Computed values

| crystal | symmetry | theory | result |
|---|---|---|---|
| GdIr<sub>4</sub>As<sub>6</sub> | No. 15 | PBE+U | unit cell volume (44 atoms) 845.7 Å³; volume per atom 19.22 Å³ |
| Ta4TiPt3 | Cmmm | r²SCAN | unit cell volume (Z = 2) 264.9 Å³ |
| CdZn4S5 | P3m1 | r²SCAN | unit cell volume 413.4 Å³; number of formula units Z 2 |
| LiBC | P63/mmc | MACE-MPA-0 (machine-learned potential) | unit cell volume (Z = 2) 46.03 Å³ |
| Ti3Ni4Ge4 | Immm | r²SCAN | unit cell volume (Z = 2) 301.4 Å³; volume per atom 13.70 Å³ |
| KNa<sub>4</sub>Ca<sub>4</sub>(AsO<sub>4</sub>)<sub>4</sub>F | No. 1 | r²SCAN | unit cell volume 402.6 Å³; number of atoms in the cell 30 |
| MgZrSe2 | P63/mmc | MS1 | unit cell volume 162.4 Å³; number of formula units Z 2 |
| AlGa<sub>7</sub>N<sub>8</sub> | No. 156 | r²SCAN | unit cell volume 180.0 Å³; number of formula units Z 1 |
| Nb<sub>2</sub>RePtB<sub>5</sub> | No. 164 | r²SCAN | unit cell volume 184.1 Å³; number of formula units Z 2 |
| lithium magnesium nitride | No. 131 | GGA-PBEsol | unit cell volume (6 atoms) 61.80 Å³; volume per atom 10.30 Å³ |
| HfSi<sub>3</sub>O<sub>8</sub> | No. 42 | r²SCAN | unit cell volume (48 atoms) 972.0 Å³ |
| lutetium orthotantalate | No. 12 | GGA-PBEsol | unit cell volume 351.2 Å³; number of formula units Z 4; volume per atom 14.64 Å³ |